Calculated properties

We ran the Bethe-Salpeter equation (on r²SCAN's bands) on CuGaF4 (P21/c) and found that its BSE binding energy of the lowest singlet exciton is 1.266 eV, its first bright exciton energy above S1 is 1076 meV, its energy difference ΔE between the first non-dark singlet state and the lowest singlet state is 810 meV, its total oscillator strength f_tot of the first bright exciton is 0.38 per nm³, its f_osc (first bright exciton, optimal polarization) is 1.1 per nm³ and its ΔEST is 736.0 meV.